According to r²SCAN, cubic Mn<sub>2</sub>FeGa (-3% biaxial strain in the (001) plane, other dimensions held) has a lowest Γ-point phonon frequency excluding acoustic modes (imaginary reported as negative) of 218.9 cm-1. According to r²SCAN, CuAu<sub>7</sub>Al<sub>2</sub> in I4/mmm has an ε<sub>2</sub>^inter(3 eV) of 7.2 and an ε<sub>2</sub>^inter(5 eV) of 4.2. According to r²SCAN, ordered Mg<sub>0.875</sub>Zn<sub>0.125</sub> in I4/mmm has a small-sphere absorption in water over the 400–700 nm range of 4.4 μm²/μm³ and a small-sphere absorption in water over the 700–1350 nm range of 1.1 μm²/μm³. At the r²SCAN level, Ba2ZnIn2 in C2/m (remark: metallic, and in good metals electrons carry most of the heat) shows a Pugh's ratio B/G of 1.85, a compressional wave velocity of 2.91 km/s, a transverse elastic wave velocity v<sub>t</sub> of 1.63 km/s, an average elastic wave velocity v<sub>m</sub> of 1.81 km/s, a θ<sub>Debye</sub> of 167 K and a κ<sub>ph</sub>,min of 0.33 W m⁻¹ K⁻¹. According to r²SCAN+rVV10, amorphous In<sub>0.64</sub>Ga<sub>0.36</sub>O<sub>1.5</sub> (remark: a learned potential made the glass; this method failed its lab check; its conductivities tend to be low) has an Allen–Feldman thermal conductivity κ<sub>AF</sub> at 300 K of 0.806 W m⁻¹ K⁻¹ and a thermal diffusivity at 300 K of 0.318 mm²/s. According to HSE, the H<sub>i</sub>–Al<sub>Zn</sub> pair in InGaZnO<sub>4</sub> in P2/m (an ordered alloy) has a pairing energy (Al<sub>Zn</sub><sup>+1</sup> + H<sub>i</sub><sup>+1</sup> ⇌ (Al<sub>Zn</sub>–H<sub>i</sub>)<sup>+2</sup>, positive = bound) of -0.48 eV. At the r²SCAN level, Sc6FeTe2 in P-62m shows a N(E<sub>F</sub>) including spin-orbit coupling of 0.84 per eV per atom. At the r²SCAN+rVV10 with HSE06 band edges level, F<sub>I</sub> in alpha-BeI<sub>2</sub> (in equilibrium with the phases into which the crystal would decompose) shows a defect formation energy ΔH<sub>D</sub>,q (q = 0, E<sub>F</sub> = E<sub>V</sub>) of 0.59 eV, a defect formation energy ΔH<sub>D</sub>,q (q = -1, E<sub>F</sub> = E<sub>V</sub>) of 5.61 eV and a defect formation energy ΔH<sub>D</sub>,q (q = -2, E<sub>F</sub> = E<sub>V</sub>) of 9.33 eV. According to r²SCAN+rVV10, TiSnTe<sub>3</sub> in Pnma has a band center ε_5s − E<sub>F</sub> of occupied Te states of -11.36 eV, an electron occupation of the 5p subshell per tellurium atom of 4.4 and a band center ε_5p − E<sub>F</sub> of occupied Te states of -2.84 eV. At the r²SCAN+rVV10 level, lanthanum bismuthide (100) [Fm-3m] deposited on yttrium oxyorthogermanate (10-1) [C2/c] shows a shortest nearest-neighbour distance across the interface of 2.39 Å and an interfacial dipole of 0.44 eV. According to r²SCAN0, MgSnSe<sub>2</sub> in R-3m has a calculated E<sub>g</sub>^dir of 1.666 eV. At the r²SCAN+rVV10 level, amorphous Al<sub>2</sub>O<sub>3</sub>-CaO (39.9 mol% Al<sub>2</sub>O<sub>3</sub>, balance CaO) (remark: a learned potential made the glass; this method failed its lab check; its conductivities tend to be low) shows a κ<sub>AF</sub>(600 K) of 1.25 W m⁻¹ K⁻¹. According to r²SCAN, Nd<sub>5</sub>NSe<sub>4</sub> in P-1 has an E<sub>form</sub> of -1.99 eV atom⁻¹. At the r²SCAN+rVV10 level, a neutral In vacancy in InSbS in C2/m (In-rich) shows an energy of formation with atoms fixed at their unrelaxed positions of 3.99 eV. At the r²SCAN level, RbNdTa2O7 in P4/mmm (remark: 4f levels left out) shows a ΔE<sub>hull</sub> of 42 meV atom⁻¹, a theoretical density of 7.00 g/cm³ and a formation energy per atom including spin-orbit coupling of -3.147 eV atom⁻¹. According to r²SCAN, AgRuO<sub>3</sub> in R-3c has an EFG tensor eigenvalue V<sub>zz</sub> for Ag of 0.70 ×10²¹ V/m², a silver electric field gradient (EFG) asymmetry parameter of 0.00, an EFG tensor eigenvalue V<sub>zz</sub> for Ru of 5.79 ×10²¹ V/m², a ruthenium electric field gradient (EFG) asymmetry parameter of 0.00, a Ru quadrupolar coupling constant C<sub>Q</sub> (absolute value) of 64.4 MHz and a frequency of the uppermost Ru NQR line of 19.3 MHz. According to r²SCAN+rVV10, BaZnSb<sub>2</sub> in Pnma has a N(E<sub>F</sub>) including spin-orbit coupling of 0.09 per eV per atom. According to SevenNet-0 (machine-learned potential), Pt<sub>4</sub>Mg<sub>3</sub>Al in I4/mmm has an E<sub>form</sub> of -0.92 eV atom⁻¹. According to HSE, a configurationally random alloy of (Al<sub>x</sub>Lu<sub>1−x</sub>)<sub>2</sub>O<sub>3</sub> (x = 0.979) in R-3c has a calculated E<sub>g</sub> of 7.89 eV. According to r²SCAN, Y<sub>4</sub>PtAl<sub>3</sub> in Pmm2 has a logarithmic volume derivative of the magnetic moment of -2.94 and a bulk modulus B of 68.2 GPa. According to r²SCAN+U+rVV10, NH<sub>4</sub>Ni(HCO<sub>2</sub>)Cl<sub>2</sub> in C2/c has an EFG tensor eigenvalue V<sub>zz</sub> for N of -0.94 ×10²¹ V/m², a nitrogen electric field gradient (EFG) asymmetry parameter of 0.93, a N quadrupolar coupling constant C<sub>Q</sub> (absolute value) of 0.466 MHz, a frequency of the uppermost N NQR line of 0.458 MHz, an EFG tensor eigenvalue V<sub>zz</sub> for Ni of -2.90 ×10²¹ V/m² and a nickel electric field gradient (EFG) asymmetry parameter of 0.11. At the HSE level, C<sub>6</sub>H<sub>5</sub>N<sub>3</sub> in P2<sub>1</sub>/m shows a calculated E<sub>g</sub> of 3.74 eV. At the r²SCAN+rVV10 with HSE06 band edges level, Ima2 Ca2Al2O5(110) on P-1 Mg2V2O7(001) shows a valence band step from the substrate to the film of 2.47 eV and a conduction band step from the substrate to the film of 3.54 eV. According to r²SCAN, ordered Mg<sub>0.75</sub>Hg<sub>0.25</sub>Se in Cmmm (remark: doubtful: the gap is so narrow that the bands may be crossed or inverted) has a calculated E<sub>g</sub> of 0.14 eV. At the r²SCAN level, Ca<sub>6</sub>Au<sub>2</sub>P in P2<sub>1</sub>/c shows a volume per atom of 31.3 Å³/atom. According to r²SCAN, Ti<sub>2</sub>AuAl in P4/mmm has a T<sub>N</sub> of 150 K and a magnon band width of 438 meV. According to r²SCAN, W<sub>3</sub>TeO<sub>12</sub> in P1 has an elastic stiffness constant C<sub>24</sub> of 33.3 GPa, an elastic stiffness constant C<sub>25</sub> of 0.0 GPa, an elastic stiffness constant C<sub>26</sub> of 0.6 GPa, an elastic stiffness constant C<sub>34</sub> of 20.5 GPa, an elastic stiffness constant C<sub>35</sub> of -0.5 GPa and an elastic stiffness constant C<sub>36</sub> of 1.7 GPa. According to PBEsol with spin–orbit coupling, Pd<sub>3</sub>Te<sub>2</sub> in R32 has an electron-phonon coupling parameter λ<sub>ep</sub> of 0.18, a proportion of the total e-ph coupling strength λ carried by the three lowest-lying branches of 32 %, a SC transition temperature (Tc) of 0.00 K, an anisotropic superconducting transition temperature of 0.00 K, a Sommerfeld constant γ including the electron-phonon factor (1 + λ) of 4.5 mJ/(K² mol of formula units) and a N(E<sub>F</sub>) for both spins of 0.32 per eV per atom. At the r²SCAN+rVV10 level, Sr<sub>4</sub>Ga<sub>2</sub>Bi<sub>5</sub> in P2/m shows a band center ε_6p − E<sub>F</sub> of occupied Bi states of -2.26 eV. According to r²SCAN, BaRu<sub>2</sub>BP in I4mm has a theoretical density of 6.725 g/cm³, an average nearest-neighbor distance of 2.417 Å, an a of 4.038 Å, a unit cell dimension c of 11.55 Å and a mean distance between the ruthenium site and the 4 closest atoms of 2.203 Å. At the r²SCAN+rVV10 level, Sr<sub>4</sub>ZnGa in P4/mmm shows a bulk modulus B of 21.0 GPa. According to r²SCAN+U, BaLaMn<sub>2</sub>O<sub>5</sub> in P4/mmm has a D(E<sub>F</sub>) of 0.083 per eV per atom.